Calculated properties

Ba5LaPt4 (space group C2/m)
functional: r2SCAN
L*: 62
a*: 13
yellowness (b*): 3
chroma (C*ab): 14

SrCoNiAs2 (space group I-4m2)
functional: r2SCAN
L*: 70
a*: 8
yellowness (b*): 13
chroma (C*ab): 15

Y6Ni2Cu (space group Immm)
functional: r2SCAN
L*: 79
a*: 0.00
yellowness (b*): 3
chroma (C*ab): 3

PbIrBr6 (space group C2/m)
functional: r2SCAN+rVV10
L*: 48
a*: -2
yellowness (b*): -3
chroma (C*ab): 4